Computed values

[G0W0@r2SCAN] CaV2O6 [I4mm]: complexity factor of the electrons by G0W0 = 7.1, electron mass by G0W0, in the lightest direction = 0.35 mₑ, assured complexity factor of the electrons by G0W0 = 3.7, assured density-of-states mass of the electrons by G0W0 = 1.22 mₑ